Calculated properties

r2SCAN gives cubic YMg$_{16}$Al$_{12}$ [I$\bar{4}$3m, no. 217] (remark: metallic, and in good metals electrons carry most of the heat) a bulk over shear modulus of 2.29, a longitudinal sound speed of 6.19 km/s, a transverse sound speed of 3.25 km/s, a mean sound speed of 3.63 km/s, a Debye temperature of 400 K and a minimum lattice thermal conductivity of 0.96 W/(m K).

r2SCAN predicts that hexagonal Y$_{3}$Mg$_{3}$Ir$_{2}$Pt [P$\bar{6}$2m, no. 189] (remark: metallic, and in good metals electrons carry most of the heat) has a bulk over shear modulus of 2.69, a longitudinal sound speed of 4.19 km/s, a transverse sound speed of 2.09 km/s, a mean sound speed of 2.35 km/s, a Debye temperature of 254 K and a minimum lattice thermal conductivity of 0.62 W/(m K).

r2SCAN gives tetragonal Ti$_{2}$Au$_{2}$In [P4/mbm, no. 127] (remark: metallic, and in good metals electrons carry most of the heat) a bulk over shear modulus of 2.46, a longitudinal sound speed of 4.27 km/s, a transverse sound speed of 2.19 km/s, a mean sound speed of 2.45 km/s, a Debye temperature of 277 K and a minimum lattice thermal conductivity of 0.69 W/(m K).

r2SCAN+rVV10 predicts that hexagonal La$_{3}$ZnAlSe$_{7}$ [P6$_{3}$, no. 173] has a bulk over shear modulus of 2.09, a longitudinal sound speed of 3.93 km/s, a transverse sound speed of 2.12 km/s, a mean sound speed of 2.37 km/s, a Debye temperature of 238 K and a minimum lattice thermal conductivity of 0.52 W/(m K).

r2SCAN gives Ga4Sn [C2/m] (remark: metallic, and in good metals electrons carry most of the heat) a bulk over shear modulus of 3.96, a longitudinal sound speed of 3.37 km/s, a transverse sound speed of 1.46 km/s, a mean sound speed of 1.65 km/s, a Debye temperature of 178 K and a minimum lattice thermal conductivity of 0.46 W/(m K).

r2SCAN gives tetragonal Ga$_{2}$GeSe [I$\bar{4}$2d, no. 122] a bulk over shear modulus of 1.67, a longitudinal sound speed of 4.59 km/s, a transverse sound speed of 2.65 km/s, a mean sound speed of 2.94 km/s, a Debye temperature of 305 K and a minimum lattice thermal conductivity of 0.67 W/(m K).

r2SCAN+U predicts that orthorhombic Na$_{2}$SrVO(PO$_{4}$)$_{2}$ [Pnma, no. 62] has a bulk over shear modulus of 1.77, a longitudinal sound speed of 6.56 km/s, a transverse sound speed of 3.72 km/s, a mean sound speed of 4.14 km/s, a Debye temperature of 538 K and a minimum lattice thermal conductivity of 1.5 W/(m K).

r2SCAN gives cubic NpMn$_{2}$ [Fd$\bar{3}$m, no. 227] (remark: metallic, and in good metals electrons carry most of the heat) a bulk over shear modulus of 1.60, a longitudinal sound speed of 3.31 km/s, a transverse sound speed of 1.93 km/s, a mean sound speed of 2.14 km/s, a Debye temperature of 247 K and a minimum lattice thermal conductivity of 0.60 W/(m K).

r2SCAN+rVV10 predicts that stannite Ag$_{2}$CdSnS$_{4}$ has a bulk over shear modulus of 4.74, a longitudinal sound speed of 3.98 km/s, a transverse sound speed of 1.61 km/s, a mean sound speed of 1.83 km/s, a Debye temperature of 188 K and a minimum lattice thermal conductivity of 0.48 W/(m K).

r2SCAN predicts that orthorhombic Pd$_{2}$GeAs [Pmc2$_{1}$, no. 26] (remark: metallic, and in good metals electrons carry most of the heat) has a bulk over shear modulus of 3.31, a longitudinal sound speed of 4.41 km/s, a transverse sound speed of 2.05 km/s, a mean sound speed of 2.30 km/s, a Debye temperature of 268 K and a minimum lattice thermal conductivity of 0.72 W/(m K).

r2SCAN predicts that orthorhombic Ag$_{5}$Au [Cmmm, no. 65] (remark: metallic, and in good metals electrons carry most of the heat) has a bulk over shear modulus of 3.76, a longitudinal sound speed of 3.57 km/s, a transverse sound speed of 1.58 km/s, a mean sound speed of 1.78 km/s, a Debye temperature of 205 K and a minimum lattice thermal conductivity of 0.56 W/(m K).

r2SCAN+U gives orthorhombic MnAl$_{2}$TeO$_{8}$ [Cmmm, no. 65] a bulk over shear modulus of 1.59, a longitudinal sound speed of 8.77 km/s, a transverse sound speed of 5.12 km/s, a mean sound speed of 5.68 km/s, a Debye temperature of 796 K and a minimum lattice thermal conductivity of 2.3 W/(m K).

r2SCAN gives hexagonal Mg$_{3}$Ir$_{3}$Cu$_{2}$B [P$\bar{6}$2m, no. 189] (remark: metallic, and in good metals electrons carry most of the heat) a bulk over shear modulus of 2.18, a longitudinal sound speed of 4.95 km/s, a transverse sound speed of 2.64 km/s, a mean sound speed of 2.95 km/s, a Debye temperature of 371 K and a minimum lattice thermal conductivity of 1.0 W/(m K).

r2SCAN gives La6AuIn2 [P-62m] (remark: metallic, and in good metals electrons carry most of the heat) a bulk over shear modulus of 2.25, a longitudinal sound speed of 2.85 km/s, a transverse sound speed of 1.51 km/s, a mean sound speed of 1.68 km/s, a Debye temperature of 157 K and a minimum lattice thermal conductivity of 0.32 W/(m K).

r2SCAN gives rhombohedral SrLa$_{2}$Co [R3m, no. 160] (remark: metallic, and in good metals electrons carry most of the heat) a bulk over shear modulus of 2.79, a longitudinal sound speed of 2.62 km/s, a transverse sound speed of 1.29 km/s, a mean sound speed of 1.45 km/s, a Debye temperature of 130 K and a minimum lattice thermal conductivity of 0.26 W/(m K).

r2SCAN gives rhombohedral Sr$_{3}$Mg$_{2}$In$_{7}$ [R$\bar{3}$m, no. 166] (remark: metallic, and in good metals electrons carry most of the heat) a bulk over shear modulus of 1.84, a longitudinal sound speed of 3.56 km/s, a transverse sound speed of 2.00 km/s, a mean sound speed of 2.22 km/s, a Debye temperature of 218 K and a minimum lattice thermal conductivity of 0.46 W/(m K).

r2SCAN gives monoclinic Zr$_{2}$Fe$_{2}$Si$_{2}$C [C2/m, no. 12] (remark: metallic, and in good metals electrons carry most of the heat) a bulk over shear modulus of 1.67, a longitudinal sound speed of 7.01 km/s, a transverse sound speed of 4.05 km/s, a mean sound speed of 4.49 km/s, a Debye temperature of 555 K and a minimum lattice thermal conductivity of 1.4 W/(m K).

r2SCAN+rVV10 predicts that triclinic CaMo$_{2}$O$_{5}$(SeO$_{3}$)$_{2}$ [P$\bar{1}$, no. 2] has a bulk over shear modulus of 1.52, a longitudinal sound speed of 4.39 km/s, a transverse sound speed of 2.60 km/s, a mean sound speed of 2.88 km/s, a Debye temperature of 357 K and a minimum lattice thermal conductivity of 0.92 W/(m K).

r2SCAN gives tetragonal IrIn$_{3}$ [P4$_{2}$/mnm, no. 136] (remark: metallic, and in good metals electrons carry most of the heat) a bulk over shear modulus of 1.82, a longitudinal sound speed of 4.10 km/s, a transverse sound speed of 2.31 km/s, a mean sound speed of 2.57 km/s, a Debye temperature of 271 K and a minimum lattice thermal conductivity of 0.61 W/(m K).

r2SCAN+rVV10 predicts that Y6Bi2AsTe3 [C2/m] (remark: metallic, and in good metals electrons carry most of the heat) has a bulk over shear modulus of 1.67, a longitudinal sound speed of 4.16 km/s, a transverse sound speed of 2.40 km/s, a mean sound speed of 2.66 km/s, a Debye temperature of 258 K and a minimum lattice thermal conductivity of 0.53 W/(m K).

r2SCAN+rVV10 gives W3MoSe8 [P-6m2] a bulk over shear modulus of 1.39, a longitudinal sound speed of 3.44 km/s, a transverse sound speed of 2.08 km/s, a mean sound speed of 2.30 km/s, a Debye temperature of 250 K and a minimum lattice thermal conductivity of 0.56 W/(m K).

r2SCAN gives SrRuGa3 [C2/m] (remark: metallic, and in good metals electrons carry most of the heat) a bulk over shear modulus of 2.02, a longitudinal sound speed of 4.68 km/s, a transverse sound speed of 2.56 km/s, a mean sound speed of 2.85 km/s, a Debye temperature of 312 K and a minimum lattice thermal conductivity of 0.73 W/(m K).

r2SCAN predicts that orthorhombic SrAu$_{3}$Ga$_{3}$ [Pmmn, no. 59] (remark: metallic, and in good metals electrons carry most of the heat) has a bulk over shear modulus of 3.11, a longitudinal sound speed of 3.32 km/s, a transverse sound speed of 1.57 km/s, a mean sound speed of 1.77 km/s, a Debye temperature of 194 K and a minimum lattice thermal conductivity of 0.49 W/(m K).

r2SCAN+rVV10 predicts that monoclinic KAs$_{2}$ [C2/m, no. 12] has a bulk over shear modulus of 1.90, a longitudinal sound speed of 3.53 km/s, a transverse sound speed of 1.96 km/s, a mean sound speed of 2.19 km/s, a Debye temperature of 213 K and a minimum lattice thermal conductivity of 0.45 W/(m K).

r2SCAN predicts that V8Pt [I4/mmm] (remark: metallic, and in good metals electrons carry most of the heat) has a bulk over shear modulus of 3.26, a longitudinal sound speed of 6.00 km/s, a transverse sound speed of 2.80 km/s, a mean sound speed of 3.15 km/s, a Debye temperature of 396 K and a minimum lattice thermal conductivity of 1.1 W/(m K).

r2SCAN predicts that tetragonal Ag$_{3}$CuS$_{2}$ [I4$_{1}$/a, no. 88] has a bulk over shear modulus of 4.27, a longitudinal sound speed of 2.95 km/s, a transverse sound speed of 1.25 km/s, a mean sound speed of 1.41 km/s, a Debye temperature of 157 K and a minimum lattice thermal conductivity of 0.42 W/(m K).

r2SCAN predicts that tetragonal YScPtAu [P4mm, no. 99] (remark: metallic, and in good metals electrons carry most of the heat) has a bulk over shear modulus of 3.35, a longitudinal sound speed of 3.90 km/s, a transverse sound speed of 1.80 km/s, a mean sound speed of 2.03 km/s, a Debye temperature of 222 K and a minimum lattice thermal conductivity of 0.56 W/(m K).

r2SCAN gives D022 VPt$_{3}$ (remark: metallic, and in good metals electrons carry most of the heat) a bulk over shear modulus of 2.17, a longitudinal sound speed of 4.81 km/s, a transverse sound speed of 2.57 km/s, a mean sound speed of 2.87 km/s, a Debye temperature of 349 K and a minimum lattice thermal conductivity of 0.92 W/(m K).

r2SCAN gives orthorhombic HfNbSb [Pnma, no. 62] (remark: metallic, and in good metals electrons carry most of the heat) a bulk over shear modulus of 2.20, a longitudinal sound speed of 4.75 km/s, a transverse sound speed of 2.53 km/s, a mean sound speed of 2.82 km/s, a Debye temperature of 307 K and a minimum lattice thermal conductivity of 0.73 W/(m K).

r2SCAN predicts that rhombohedral Cu$_{3}$Sn [R$\bar{3}$m, no. 166] (remark: metallic, and in good metals electrons carry most of the heat) has a bulk over shear modulus of 3.14, a longitudinal sound speed of 4.34 km/s, a transverse sound speed of 2.05 km/s, a mean sound speed of 2.31 km/s, a Debye temperature of 282 K and a minimum lattice thermal conductivity of 0.79 W/(m K).

r2SCAN gives CsSb(SO4)2 [P212121] a bulk over shear modulus of 1.77, a longitudinal sound speed of 3.17 km/s, a transverse sound speed of 1.80 km/s, a mean sound speed of 2.00 km/s, a Debye temperature of 237 K and a minimum lattice thermal conductivity of 0.60 W/(m K).

r2SCAN predicts that tetragonal CaYAg$_{2}$ [P4/mmm, no. 123] (remark: metallic, and in good metals electrons carry most of the heat) has a bulk over shear modulus of 2.30, a longitudinal sound speed of 3.70 km/s, a transverse sound speed of 1.94 km/s, a mean sound speed of 2.17 km/s, a Debye temperature of 223 K and a minimum lattice thermal conductivity of 0.50 W/(m K).